1. FeCo3Ni2 [Amm2]: PBEsol+DMFT coefficient of the T-linear term in the electronic heat capacity 97.32 mJ/(mol K²)